NbIrSi2 in Pmc21 by PBEsol+DMFT => electronic heat capacity coefficient γ 3.508 mJ/(mol K²)
Co2PtNiAl2 in P4mm by PBEsol+DMFT => electronic heat capacity coefficient γ 24.750 mJ/(mol K²)
LaSeF in Pnma by r²SCAN+rVV10 => vibrational entropy (50 K) 14.7 J/(mol K), vibrational entropy (100 K) 41.1 J/(mol K), vibrational entropy (200 K) 81.3 J/(mol K), vibrational entropy (298 K) 108.3 J/(mol K), vibrational entropy (600 K) 159.0 J/(mol K), vibrational entropy (1000 K) 196.8 J/(mol K)
TiGa3O6 in C2/m by PET-MAD, harmonic, at constant volume, on a structure that the potential relaxed and DFT didn't => harmonic heat capacity at 298 K by a learned potential 187 J/(mol K)
MnNi5 in Cmmm by r2SCAN => energy above hull 7 meV/atom, cohesive energy 4.54 eV/atom, states at Fermi level 0.63 per eV per atom, unenhanced Sommerfeld coefficient 8.94 mJ/(mol K²), density 8.80 g/cm³
amorphous 38.8HfO2–36.2ZrO2–13.1La2O3–11.9Nb2O5 (mol%) by r²SCAN+rVV10 (remark: a learned potential made the glass) => vibrational entropy at 300 K 2.53 k_B per atom, zero-point energy 65.2 meV/atom
orthorhombic TiDy2O5 by r2SCAN => vibrational entropy (50 K) 10.4 J/(mol K), vibrational entropy (100 K) 39.2 J/(mol K), vibrational entropy (200 K) 104.0 J/(mol K), vibrational entropy (298 K) 159.2 J/(mol K), vibrational entropy (600 K) 279.2 J/(mol K), vibrational entropy (1000 K) 376.8 J/(mol K)
holmium titanate (Ho2Ti2O7) in Fd-3m by r²SCAN, harmonic => ratio of the lowest phonon gap's upper edge to its lower (1 if there is no gap) by r2SCAN 1.15, zero-point energy by r2SCAN 63.3 meV per atom, vibrational entropy at 298 K by r2SCAN 243 J/(mol K)
IrCa2Si2 in C2/m by r2SCAN => energy above hull 25 meV/atom, cohesive energy 4.90 eV/atom, states at Fermi level 0.35 per eV per atom, unenhanced Sommerfeld coefficient 4.10 mJ/(mol K²), density 5.33 g/cm³, formation energy with spin-orbit coupling -0.765 eV/atom
TaSiC2 in P63mc by r2SCAN => lowest optical phonon at the zone centre (negative if imaginary) 70.89 cm⁻¹, mean linear thermal expansion coefficient at 300 K 2.506 10⁻⁶/K, mean Grüneisen parameter at 300 K 0.678, heat capacity at constant pressure at 300 K 68.80 J/(mol K), entropy at 298.15 K 67.60 J/(mol K)
Ni3Sb2S2 in C2/m by r2SCAN => energy above hull 29 meV/atom, cohesive energy 3.90 eV/atom, states at Fermi level 0.29 per eV per atom, unenhanced Sommerfeld coefficient 4.76 mJ/(mol K²), density 6.61 g/cm³, formation energy with spin-orbit coupling -0.330 eV/atom
ScCo in Pm-3m by PBEsol, harmonic, at constant volume => harmonic heat capacity at 298 K by PBEsol 46.2 J/(mol K)